Cu₂Au₃Zn (Cmmm, #65) | DFT-r2SCAN | closest Cu–Au contact distance: 2.66 Å | closest Au–Zn contact distance: 2.67 Å
Ba₃Mg₇Ga₄ (C2/m, #12) | DFT-r2SCAN | closest Mg–Ga contact distance: 2.83 Å | closest Ba–Ga contact distance: 3.43 Å
InSbTe₃ (P2₁/m, #11) | r²SCAN+rVV10 | closest Sb–Te contact distance: 2.91 Å | closest In–Te contact distance: 2.93 Å
Ca2IrAuC (P4/mmm) | DFT-r2SCAN | closest Ir–C contact distance: 1.90 Å | closest Ca–C contact distance: 2.56 Å | closest Ca–Au contact distance: 3.19 Å
Rb₃Tl₃CuCl₈ (C2/m, #12) | r²SCAN+U+rVV10 | closest Cu–Cl contact distance: 2.30 Å | closest Tl–Cl contact distance: 3.15 Å | closest Rb–Cl contact distance: 3.17 Å
Hf₃Zr₃FeSn₂ (P6̄2m, #189) | DFT-r2SCAN | closest Hf–Fe contact distance: 2.59 Å | closest Zr–Sn contact distance: 3.00 Å
YFe₂P₂ (I4/mmm, #139) | DFT-r2SCAN | closest Fe–P contact distance: 2.21 Å | closest Y–P contact distance: 2.99 Å
Pd5InSi (P4/mmm) | DFT-r2SCAN | closest Pd–Si contact distance: 2.44 Å | closest Pd–In contact distance: 2.81 Å
MnNi₅ (P6̄2m, #189) | DFT-r2SCAN | NN Ni–Ni separation: 2.46 Å | closest Mn–Ni contact distance: 2.51 Å
C8H24AsInSi2 (P-1) | r²SCAN+rVV10 | closest C–H contact distance: 1.09 Å | closest Si–C contact distance: 1.87 Å | closest In–C contact distance: 2.18 Å | closest Si–As contact distance: 2.34 Å
Rb₃Na₂CuF₉ (P3̄m1, #164) | DFT-r2SCAN | closest Cu–F contact distance: 1.88 Å | closest Na–F contact distance: 2.22 Å | closest Rb–F contact distance: 2.96 Å
LiBaPt2Sn2 (P-3m1) | DFT-r2SCAN | closest Pt–Sn contact distance: 2.66 Å | closest Li–Sn contact distance: 2.98 Å | closest Ba–Pt contact distance: 3.64 Å
Tl₄CaCdO₈ (R3m, #160) | DFT-r2SCAN | closest Tl–O contact distance: 2.19 Å | closest Ca–O contact distance: 2.23 Å | closest Cd–O contact distance: 2.30 Å
Hf₃Mn₂Fe (P4/mmm, #123) | DFT-r2SCAN | closest Hf–Fe contact distance: 2.72 Å | closest Hf–Mn contact distance: 2.81 Å
LaMg₂Bi₂ (P3̄m1, #164) | r²SCAN+rVV10 | closest Mg–Bi contact distance: 2.89 Å | closest La–Bi contact distance: 3.37 Å
Ti4PdSi (P4/mcc) | DFT-r2SCAN | NN Pd–Pd separation: 2.55 Å | NN Si–Si separation: 2.55 Å | closest Ti–Si contact distance: 2.62 Å
Zr₂Ni₄InGa (P3̄m1, #164) | DFT-r2SCAN | closest Ni–Ga contact distance: 2.50 Å | closest Ni–In contact distance: 2.53 Å | closest Zr–Ni contact distance: 2.63 Å
ScRu2Al (Imm2) | DFT-r2SCAN | closest Sc–Ru contact distance: 2.62 Å | closest Ru–Al contact distance: 2.63 Å
FeTa₂S₆ (C2/m, #12) | r²SCAN+rVV10 | closest Fe–S contact distance: 2.24 Å | closest Ta–S contact distance: 2.49 Å
LaMgPd (Pmma, #51) | DFT-r2SCAN | closest Mg–Pd contact distance: 2.72 Å | NN Pd–Pd separation: 2.87 Å | closest La–Pd contact distance: 2.98 Å
NbSe2 (R-3m) | r²SCAN+rVV10 | closest Nb–Se contact distance: 2.60 Å
Na₄Er₃YSe₈ (R3̄m, #166) | r²SCAN+rVV10 | closest Er–Se contact distance: 2.83 Å | closest Y–Se contact distance: 2.86 Å | closest Na–Se contact distance: 2.98 Å
Li₃Np₂TiS₆ (C2/m, #12) | DFT-r2SCAN | closest Ti–S contact distance: 2.51 Å | closest Li–S contact distance: 2.57 Å | closest Np–S contact distance: 2.76 Å
SnRuIrO₆ (P4₂nm, #102) | DFT-r2SCAN | closest Ir–O contact distance: 1.96 Å | closest Ru–O contact distance: 1.96 Å | closest Sn–O contact distance: 2.04 Å
Cs2NaCaBr5 (Cmc21) | r²SCAN+rVV10 | closest Na–Br contact distance: 2.73 Å | closest Ca–Br contact distance: 2.89 Å | closest Cs–Br contact distance: 3.45 Å
CdSnBr₄ (C2/m, #12) | r²SCAN+rVV10 | closest Cd–Br contact distance: 2.77 Å | closest Sn–Br contact distance: 2.97 Å
Nb4Mo2Ge3C3 (C2/c) | DFT-r2SCAN | closest Mo–C contact distance: 2.13 Å | closest Nb–C contact distance: 2.19 Å | closest Mo–Ge contact distance: 2.68 Å
BaPr₂In₂O₇ (P4₂/mnm, #136) | DFT-r2SCAN | closest In–O contact distance: 2.11 Å | closest Pr–O contact distance: 2.31 Å | closest Ba–O contact distance: 2.76 Å
Rb₃IO₅ (Cmcm, #63) | DFT-r2SCAN | closest I–O contact distance: 1.83 Å | closest Rb–O contact distance: 2.76 Å
La₂PtSn₂ (C2/m, #12) | DFT-r2SCAN | closest Pt–Sn contact distance: 2.74 Å | closest La–Pt contact distance: 3.18 Å
La₂Au₂Al (C2/m, #12) | DFT-r2SCAN | closest Au–Al contact distance: 2.57 Å | closest La–Au contact distance: 3.22 Å
MnCo₂GaC (P4/mmm, #123) | DFT-r2SCAN | closest Co–C contact distance: 1.90 Å | closest Mn–C contact distance: 1.92 Å | closest Mn–Ga contact distance: 2.68 Å